At the r2SCAN+U level, MgGaMoO₄ (Imma, No. 74) (600 K) shows an upper cut-off frequency enclosing 50% of the integrated spectral thermal conductivity κ(ω) for 100 nm grains of 110 1/cm and an upper cut-off frequency enclosing 90% of the integrated spectral thermal conductivity κ(ω) for 100 nm grains of 238 1/cm.